Simulation summary

Compound	Symmetry	System	Functional	Remark	Result
AlVO4	C2/m	electrons	HSE06 with spin–orbit coupling	-	Seebeck coefficient at 300 K and a carrier concentration of 1e+18 cm⁻³ -807 μV K⁻¹; Seebeck coefficient at 300 K and a carrier concentration of 1e+19 cm⁻³ -609 μV K⁻¹; Seebeck coefficient at 300 K and a carrier concentration of 1e+20 cm⁻³ -411 μV K⁻¹; Seebeck coefficient at 300 K and a carrier concentration of 1e+21 cm⁻³ -216 μV K⁻¹
NiAu₁₄Sn	Amm2, orthorhombic	-	r2SCAN	-	partial DOS of Ni 3d states at E_F per eV and Ni atom 1.03; partial DOS of Au 5d states at E_F per eV and Au atom 0.099; partial DOS of Sn 5s states at E_F per eV and Sn atom 0.096; partial DOS of Sn 5p states at E_F per eV and Sn atom 0.52
KAc(SO4)2	P-1	-	r2SCAN	-	zz component of the K electric-field-gradient tensor in its principal axis system 1.35 ×10²¹ V/m²; (V_xx − V_yy)/V_zz at the K site 0.49; absolute value of the nuclear quadrupole coupling constant of potassium 1.97 MHz; highest-frequency K NQR line 1.02 MHz; zz component of the Ac electric-field-gradient tensor in its principal axis system 17.0 ×10²¹ V/m²; (V_xx − V_yy)/V_zz at the Ac site 0.62
MgTa₄Pt₅	P4/mmm, tetragonal	-	r2SCAN	-	zz component of the Mg electric-field-gradient tensor in its principal axis system 0.11 ×10²¹ V/m²; (V_xx − V_yy)/V_zz at the Mg site 0.00; absolute value of the nuclear quadrupole coupling constant of magnesium 0.511 MHz; highest-frequency Mg NQR line 0.153 MHz
Ag₂GeF₈	C2/m, monoclinic	-	HSE06	-	calculated direct gap E_g^dir 2.69 eV
alpha-TeO₂	P4₁2₁2, tetragonal	interstitial H (Hᵢ), in the growth that favours it most	r2SCAN with HSE06 band edges	-	defect formation energy at the valence band maximum (q = +1) -1.48 eV; defect formation energy at the valence band maximum (q = -1) 4.44 eV
MgZn₃Se₄	I4̄2m, tetragonal	-	r2SCAN	-	band center of the strongest IR absorption 199 cm-1; intensity of the strongest IR band 617 km/mol; sum of IR intensities 1617 km/mol; frequency of the highest polar LO mode 315 cm-1
Ba12CuRu3O28	P1	-	HSE06	-	calculated E_gap 0.4 eV
ordered Hf₀.₅Zr₀.₅O₂	Pc, monoclinic	Y–Al complex (Y_Hf–Al_Zr), an ordered alloy	PBE0	-	E_b (Al_Zr⁰ + Y_Hf⁰ → (Al_Zr-Y_Hf)⁰, positive = bound) 1.34 eV; E_b (Al_Zr¹⁻ + Y_Hf¹⁻ → (Al_Zr-Y_Hf)²⁻, positive = bound) -0.01 eV
LaCuAuIn	F4̄3m, cubic	-	r2SCAN	-	ε_2 at 0.5 eV excluding the intraband (Drude) term 52; ε_2 at 0.75 eV excluding the intraband (Drude) term 73; ε_2 at 1 eV excluding the intraband (Drude) term 56; ε_2 at 1.25 eV excluding the intraband (Drude) term 39; ε_2 at 1.5 eV excluding the intraband (Drude) term 30; ε_2 at 2 eV excluding the intraband (Drude) term 11
La₆CoSn₂S₁₄	P3, trigonal	-	HSE06	-	calculated direct gap E_g^dir 3.11 eV; calculated band-gap energy (incl. SOC) 3.03 eV
Ru₂IrO₆	P3̄m1, trigonal	-	PBEsol	-	bulk modulus B 318 GPa
Li4Y5Tl4	I4/m	-	r2SCAN	-	partial DOS of Y 4d states at E_F per eV and Y atom 0.57; partial DOS of Tl 6s states at E_F per eV and Tl atom 0.013; partial DOS of Tl 6p states at E_F per eV and Tl atom 0.27
OsO3	Fd-3m	-	r2SCAN	-	cell volume per atom 16 Å^3/atom
Pt(111)/SnS₂ monolayer junction	-	-	r2SCAN+rVV10	-	work of adhesion W_adh for rigid separation 1.62 J m⁻²; interlayer distance 2.06 Å; work function Φ of the contact 5.86 eV; VL shift on addition of the two-dimensional layer -0.665 eV
trigonal CaMg₂N₂(0001)/rhombohedral Al₂O₃(0001)	-	-	r2SCAN+rVV10	-	W_sep 2.14 J m⁻²; minimum interfacial distance 1.84 Å; dipole potential step across the interface 0.796 eV
MoFe₆Al₅	Immm, orthorhombic	-	r2SCAN	-	formation energy -0.1 eV/atom
BaSrAs2	P-62m	-	r2SCAN with spin–orbit coupling	The undoped crystal's own electrons and holes change the coefficient by 10 μV/K or more up to 10¹⁸ per cm³ at 600 K and up to 10¹⁹ at 900 K, and the second set's often at heavier doping and lower temperature too. Those values, of which some even have their sign reversed, hang on the gap, and on giving electrons and holes the same relaxation time. r2SCAN usually makes a gap too narrow. HSE06 gives these bands a gap of 0.82 eV	intrinsic conductivity normalised by the relaxation time τ at 300 K 8.3e-05 ×10¹⁸ per Ω m s; intrinsic conductivity normalised by the relaxation time τ at 600 K 0.039 ×10¹⁸ per Ω m s; intrinsic conductivity normalised by the relaxation time τ at 900 K 0.44 ×10¹⁸ per Ω m s
Mn₇Fe₂O₆	C2/m, monoclinic	-	PBEsol	-	near-Fermi-level density of states (DOS, window half-width ≈ 0.4 eV) 0.659 states/eV per atom; spin polarization around the Fermi energy 29.15 %; largest atomic spin magnetic moment 2.961 μB
K₂PbBr₄	C2/m, monoclinic	-	optPBE-vdW	doubtful: it relaxed to a cell whose proportions differ from the given one's by over 8%	m_h* (harmonic average over directions) 1.517 mₑ; Hill shear modulus 6.54 GPa; Young's modulus (Voigt–Reuss–Hill average) 17.05 GPa; Poisson's ratio (Hill) 0.302; isotropic aggregate V_P 2.410 km/s
Ce2PaO6	Immm	-	r2SCAN	-	Pa 5f orbital occupancy per atom 1.5; centre of gravity of the occupied Pa 5f states with respect to the Fermi energy -4.04 eV; O 2p orbital occupancy per atom 4.6; centre of gravity of the occupied O 2p states with respect to the Fermi energy -4.32 eV
Pt₃Sb	I4/mmm, tetragonal	-	r2SCAN	-	CIE 1976 lightness 84; a* (CIELAB colour) -3; CIELAB yellow-blue coordinate b* 1; chroma in the CIE L*a*b* colour space 3
Na₆WP₄	P6₃mc, hexagonal	at 300 K	r2SCAN	-	lattice thermal conductivity along the a axis within a single 100 nm grain 1.3 W/m·K; lattice thermal conductivity along the b axis within a single 100 nm grain 1.3 W/m·K; phonon thermal conductivity in the c direction inside one 100 nm grain 1.7 W/m·K
ScRhGa₂	Cmcm, orthorhombic	-	r2SCAN	-	g(E_F) 0.57 per eV per atom
Eu–CdS(0001) interface	-	-	r2SCAN with HSE06 band edges	this method failed a lab check: a barrier's change between two contacts on one III–V crystal; this method failed a lab check: a barrier's change between two nitrides or other such compounds on Si or Ge	n-type Schottky barrier height -0.24 eV; p-type Schottky barrier height 2.41 eV
Sc₉HfZr₂	P4/mmm, tetragonal	-	r2SCAN	-	partial DOS of Sc 3d states at E_F per eV and Sc atom 0.82; partial DOS of Hf 5d states at E_F per eV and Hf atom 1.33; partial DOS of Zr 4d states at E_F per eV and Zr atom 1.20
Ca₄HgSe₅	R3̄m, rhombohedral	-	LDA	-	calculated minimum direct band gap 1.553 eV
Fr2CuScCl6	Fm-3m	-	HSE06	-	calculated direct gap E_g^dir 3.83 eV; calculated band-gap energy (incl. SOC) 3.75 eV; calculated E_g^dir (with SOC) 3.81 eV
Cr₂BeB₂	P4/mbm, tetragonal	-	r2SCAN	-	g(E_F) 0.31 per eV per atom
Ti2Co2PdAl5	P4/mbm	-	r2SCAN	-	plasma frequency ω_p 2.99 eV; Fermi velocity v_F (rms) 3.87 ×10⁵ m/s; ρλ 22.5 ×10⁻¹⁶ Ω m²; minimum plasma frequency 2.93 eV; ω_p,max 3.10 eV; product of resistivity and electron mean free path along the most favourable axis 20.5 ×10⁻¹⁶ Ω m²
AuAgIn4	P4/mmm	-	PBEsol	-	calculated E_gap 0.0 eV
Ca3AuAl3	C2/m	-	r2SCAN	-	ε_2 at 0.5 eV excluding the intraband (Drude) term 54; ε_2 at 0.75 eV excluding the intraband (Drude) term 38; ε_2 at 1 eV excluding the intraband (Drude) term 28; ε_2 at 1.25 eV excluding the intraband (Drude) term 22; ε_2 at 1.5 eV excluding the intraband (Drude) term 24; ε_2 at 2 eV excluding the intraband (Drude) term 14